Simulation summary

## LaPtAu in Pmma
r2SCAN results
ρλ along the worst axis: 25.4 ×10⁻¹⁶ Ω m²

## Mg4Ni2Ga3 in C2/m
r2SCAN results
ρλ along the worst axis: 21.3 ×10⁻¹⁶ Ω m²